First-principles data

Formula  Symmetry  System  Functional  Remark  Result
BiFeLa3  R3m  -2% equibiaxial strain in (0001)  HSE  -  theoretical bandgap 0.0 eV
Ga5CuMg4  I4  -  r²SCAN  -  resistivity–mean free path product along the worst axis 23.0 ×10⁻¹⁶ Ω m²
Ge0.34Te0.15Se0.51 glass  -  -  r2SCAN with HSE06's shift  a learned potential made the glass; this method failed a lab check: Tauc gap, between like materials  theoretical Eg (Tauc) 0.964 eV
Al2Se2S  Imm2  electrons  r2SCAN with spin–orbit coupling  -  thermoelectric power at 300 K and a carrier density of 1e+18 cm⁻³ -399 uV/K; thermoelectric power at 300 K and a carrier density of 1e+19 cm⁻³ -215 uV/K; thermoelectric power at 300 K and a carrier density of 1e+20 cm⁻³ -100 uV/K; thermoelectric power at 300 K and a carrier density of 1e+21 cm⁻³ -32 uV/K